r2SCAN gives TiW2Tc (Pmma) a M_tot per f.u. of 0.00 μ_B. BEEF-vdW predicts that TaW2Co (Fm-3m) (remark: not the ground state) has a M_tot per f.u. of 1.67 μ_B. r2SCAN gives SrZn2O3 (Cmc21) a M_tot per f.u. of 0.00 μ_B. r2SCAN predicts that Ti5CuAl4 (P4/m) has a M_tot per f.u. of 0.00 μ_B. r2SCAN predicts that Sr6Pd2N (P21/c) has a M_tot per f.u. of 0.43 μ_B. HSE06 gives BaSrTiO4 (I4mm) a M_tot per f.u. of 0.00 μ_B. PBEsol predicts that TlCa2NbO6 (P21/c) has a M_tot per f.u. of 0.00 μ_B. TPSS predicts that Zr2VN3 (Immm) (remark: other calculations of this phase find no net moment) has a M_tot per f.u. of 1.46 μ_B. HSE06 predicts that URuGa5 (P4/mmm) (remark: not the ground state) has a M_tot per f.u. of 2.15 μ_B. r2SCAN predicts that Fe2VGa (Fm-3m) has a M_tot per f.u. of 0.00 μ_B. r2SCAN gives Cs2TlRuF6 (Fm-3m) a M_tot per f.u. of 1.0 μ_B. r2SCAN gives Cs2Ba4CuZn4Ge4Si25 (P1) a M_tot per f.u. of 0.00 μ_B. r2SCAN+rVV10 predicts that MnAl2Te4 (Pnma) has a M_tot per f.u. of 0.00 μ_B. PBEsol predicts that HfMnRu2 (P4/mmm) has a M_tot per f.u. of 3.32 μ_B. r2SCAN gives NaWN2 (P63/mmc) (remark: the magnetic order is undecided) a M_tot per f.u. of 0.5 μ_B. PBEsol+SOC gives Heusler FeCo2Ge (Fm-3m) a M_tot per f.u. of 5.46 μ_B. r2SCAN predicts that SrYS2 (R-3m) has a M_tot per f.u. of 0.00 μ_B. r2SCAN predicts that BaSr2O3 (P-3m1) has a M_tot per f.u. of 0.00 μ_B. r2SCAN+rVV10 gives Lu2O(CO3)2 (P42/m) a M_tot per f.u. of 0.00 μ_B. r2SCAN predicts that Tl2Si2O5 (R32) has a M_tot per f.u. of 0.00 μ_B. PBE gives Sc2Cr9IrPt2 (Cmcm) a M_tot per f.u. of 0.00 μ_B. r2SCAN+rVV10 gives KAuTe4 (P2/c) a M_tot per f.u. of 0.00 μ_B. r2SCAN gives BaZnSbTe4 (C2) a M_tot per f.u. of 0.00 μ_B. PBEsol gives Th2PO2 (P-3m1) a M_tot per f.u. of 0.00 μ_B. LDA gives rutile VO2 (P42/mnm) a M_tot per f.u. of 0.95 μ_B. r2SCAN predicts that Rb2RuBr6 (I4/mmm) has a M_tot per f.u. of 0.00 μ_B. r2SCAN+rVV10 gives Sr2OsH6 (Fm-3m) a M_tot per f.u. of 0.00 μ_B. rev-vdW-DF2 gives Ag2HfCl6 (P-31m) a M_tot per f.u. of 0.00 μ_B. r2SCAN gives ScAl3O6 (P1) a M_tot per f.u. of 0.00 μ_B. r2SCAN+D4 predicts that HfZrPt2GeSi (P21/m) has a M_tot per f.u. of 0.00 μ_B. r2SCAN predicts that CrIrSi2 (Pm-3m) has a M_tot per f.u. of 0.00 μ_B. PBE+U predicts that CoNbO4 (C2/m) has a M_tot per f.u. of 0.00 μ_B.